Computed values

According to r2SCAN, orthorhombic SrLuCuSe₂S in Cmcm has an E_form of -1.82 eV atom⁻¹.

At the r2SCAN level, triclinic CsBiSe₃ in P1̄ (no spin) shows an E_form of -0.72 eV atom⁻¹.